Computed values

nickel palladium silicide Ni₃PdSi₄ (space group Pmm2, no. 25), (010) slab, top layer NiSi, then NiSi and NiSi and, on the other side, top layer PdSi, then NiSi / r²SCAN / γ_avg: 1.30 J/m² / isotropic part of the mean tensile surface stress: 0.6 N/m
Y-Ni-In compound Y₂Ni₂In (space group P4/mbm, no. 127), (110) slab, top layer Y, then 2 In and, on the other side, top layer Ni, then Y₂Ni₂ / r²SCAN / γ_avg: 1.37 J/m² / isotropic part of the mean tensile surface stress: 0.8 N/m
ordered Hf₀.₂₅Ti₀.₇₅N(210) surface (space group Pm3̄m, no. 221), top layer HfN (out of HfTiN₂), then Ti₂N₂ and, on the other side, top layer TiN (out of HfTiN₂), then Ti₂N₂ / r²SCAN / γ_avg: 2.29 J/m² / isotropic part of the mean tensile surface stress: 1.9 N/m
GeSi₆₄(111) surface (space group P4̄3m, no. 215), top layer 16 Si, then 15 Si and, on the other side, top layer Ge, then 16 Si / r²SCAN / γ_avg: 1.42 J/m² / isotropic part of the mean tensile surface stress: 0.4 N/m
ordered Hg₀.₅Cd₀.₅Se(301̄) surface (space group Cm, no. 8), top layer HgCdSe₂, then HgCdSe₂ / r2SCAN+rVV10 / γ_avg: 0.38 J/m² / isotropic part of the mean tensile surface stress: 0.3 N/m
titanium aluminum carbide Ti₃AlC (space group Pm3̄m, no. 221), (110) slab, top layer TiAlC, then 2 Ti and, on the other side, top layer 2 Ti, then TiAlC / r²SCAN / γ_avg: 2.74 J/m² / isotropic part of the mean tensile surface stress: 2.1 N/m
φ-Mn₃Al₁₀(101̄1) surface, top layer Mn₂Al, then 3 Al and, on the other side, top layer 3 Al, then 2 Al / r²SCAN / γ_avg: 1.47 J/m² / isotropic part of the mean tensile surface stress: 1.0 N/m
post-perovskite magnesium metagermanate(001) surface, top layer O, then Ge and, on the other side, top layer MgO, then O / r²SCAN / γ_avg: 1.02 J/m² / occupied surface-state level above the bulk VBM: 0.83 eV / isotropic part of the mean tensile surface stress: -5.1 N/m
cubic SrTiO3 (space group Pm-3m), (100) surface, ending in SrO over TiO2 and, on the other side, ending in TiO2 over SrO / r²SCAN / γ_avg: 1.25 J/m² / occupied surface-state level above the bulk VBM: 0.98 eV / empty surface state depth below EC: 0.26 eV / isotropic part of the mean tensile surface stress: 2.0 N/m
Sm-Ga compound Sm₉Ga₄ (space group I4/m, no. 87), (110) slab, top layer half a plane of Ga, then Sm and Sm and, on the other side, top layer half a plane of Ga, then Sm / r²SCAN / γ_avg: 1.14 J/m² / isotropic part of the mean tensile surface stress: 0.9 N/m
Ba5Ti4MoO15 (space group Cmmm), (010) surface, ending in half a plane of O over BaTiO, 2 O, BaTiO, 2 O, BaTiO, 2 O and BaMoO and, on the other side, ending in half a plane of O over BaTiO, 2 O and BaMoO / r²SCAN / γ_avg: 1.25 J/m² / isotropic part of the mean tensile surface stress: -0.4 N/m
Fe-Ni compound Fe₃Ni (space group R3̄m, no. 166), (112̄0) slab, top layer 2 Fe, then FeNi and, on the other side, top layer FeNi, then 2 Fe / r²SCAN / γ_avg: 2.47 J/m² / isotropic part of the mean tensile surface stress: 1.6 N/m
K2HgCl4·H2O (space group Pbam), (001) surface, ending in K2Cl2 over 2 H and, on the other side, ending in 2 H over 2 Cl / r²SCAN / γ_avg: 0.19 J/m² / isotropic part of the mean tensile surface stress: 0.1 N/m
palladium boride Pd₃B (space group P6₃22, no. 182), (101̄0) slab, top layer 2 Pd, then Pd₂B and, on the other side, top layer Pd₂B, then Pd₂B / r²SCAN / γ_avg: 1.70 J/m² / isotropic part of the mean tensile surface stress: 1.2 N/m
B2 NiAl (space group Pm-3m), (111) surface, ending in Al over Ni and, on the other side, ending in Ni over Al / r²SCAN / γ_avg: 2.25 J/m² / isotropic part of the mean tensile surface stress: 2.3 N/m
ruthenium aluminum silicide Ru₆AlSi₅ (space group Immm, no. 71), (011) slab, top layer half a plane of Ru, then Si, Ru, Si and Ru and, on the other side, top layer half a plane of Ru, then Si, Ru and Al / r²SCAN / γ_avg: 2.46 J/m² / isotropic part of the mean tensile surface stress: 1.9 N/m